{"compound": "monoclinic Y2NiPdO6", "space_group": "No. 14", "method": "r2SCAN+U", "elastic constant (C11) [GPa]": 262, "elastic constant (C12) [GPa]": 158, "elastic constant (C13) [GPa]": 120, "elastic constant (C22) [GPa]": 309, "elastic constant (C23) [GPa]": 147, "elastic constant (C33) [GPa]": 276}
{"compound": "I-Cu2WS4", "space_group": "I-42m", "system": "electrons", "method": "r2SCAN+SOC", "highest power factor over relaxation time (300 K) [×10¹⁰ W/(m K² s)]": 7.7, "highest power factor over relaxation time (600 K) [×10¹⁰ W/(m K² s)]": 20, "highest power factor over relaxation time (900 K) [×10¹⁰ W/(m K² s)]": 25}